Calculated properties

rhombohedral Sn$_{2}$Mg$_{7}$Te$_{3}$ [R3m] by r2SCAN => total magnetic moment per formula unit 0.00 μ_B
monoclinic W$_{2}$CrKO$_{8}$ [C2/m] by r2SCAN (remark: another spin order may be lower) => total magnetic moment per formula unit 3.0 μ_B